Within r²SCAN, Hg₄CdSe₂Te₃ in Imm2, no. 44 (ε_biax = +0.5% in the (010) plane) is found to have a maximum distance from Hg to its first-shell neighbors of 2.839 Å and a lattice strain Δd/d_0 of the (010) planes of -0.493 %.